Si(SeO3)2 in P21/c; DFT-r2SCAN (remark: without LO-TO splitting); highest zone-center phonon frequency 888 cm⁻¹
ZnRhSrGe2 in #119; DFT-r2SCAN; mean Bader charge (Sr) 1.38 e; mean Bader charge (Rh) -0.70 e; mean Bader charge (Zn) 0.21 e; mean Bader charge (Ge) -0.44 e
Ge4C in #160; DFT-r2SCAN; density of states within about 0.2 eV of the Fermi level 0.093 states/eV per atom
Be7Si2O11 in #33; DFT-HSE06; theoretical band gap 8.29 eV
InGa2N3 in Imm2; DFT-PBEsol; lowest optical phonon at the zone centre (negative if imaginary) 125.5 cm⁻¹; mean lattice thermal conductivity at 300 K 79.25 W/(m K); mean lattice thermal conductivity at 300 K with a single isotope of each element 86.98 W/(m K)
TePI in #156, with the lattice vectors of TeAsI; LDA (VWN); theoretical smallest direct gap 0.937 eV
single-layer PtSe2/Ni(111) interface; r2SCAN+rVV10 with HSE06 band edges (remark: this method failed a lab check: a barrier's change between two contacts, against spectra); electron barrier 1.12 eV; hole barrier 0.623 eV
CuAgSrGeS4 in #82; DFT-HSE06; theoretical least direct gap 2.08 eV; theoretical band gap with spin-orbit coupling 1.86 eV
ZrRuCoSi2 in I-4m2; HISS; density of states within about 0.2 eV of the Fermi level 0.305 states/eV per atom
amorphous Hf83Ta17 oxide; r2SCAN with HSE06's shift (remark: a learned potential made the glass); theoretical Tauc gap 5.069 eV; refractive index at 633 nm 2.092
Mn3Ni2Si in Fd-3m; r2SCAN + SOC; orbital moments (spins along a, Ni) 0.011 μB; orbital moments (spins along b, Ni) 0.008 μB
rock-salt magnesium monoxide, geometry: r2SCAN; AFQMC; cohesive energy 5.18 eV per atom [observed: cohesive energy = 1000 kJ/mol (enthalpy of atomization)]
Al8Fe4Hf in #139; PBEsol+DMFT; largest lasting moment of a d shell in the paramagnet 0.929 μB; largest instantaneous moment of a d shell 1.878 μB
C7H3NO6U in #14; r2SCAN+rVV10; energy above hull 199 meV/atom; cohesive energy 5.94 eV/atom; density 3.12 g/cm³; formation energy with spin-orbit coupling -1.011 eV/atom
ordered Cd0.25Zn0.75S in #215, S vacancy; DFT-HSE06; transition level above valence band (+2/0) 1.53 eV; transition level below conduction band (+2/0) 1.41 eV
LaCaPTe in #160; DFT-PBEsol; elastic constant C13 37.62 GPa; elastic constant C33 83.01 GPa; elastic constant C44 40.06 GPa; Poisson's ratio (Hill average) 0.251; longitudinal speed of sound in a polycrystal 4.500 km/s; transverse speed of sound in a polycrystal 2.594 km/s